DFT results

LiSrCuO2 in P4122 was studied in DFT (r2SCAN), where its volume equals 14 Å³/atom.
Within DFT (r2SCAN), ordered Zr0.1875Ti0.8125 in Amm2 is found to have a volume of 18 Å³/atom.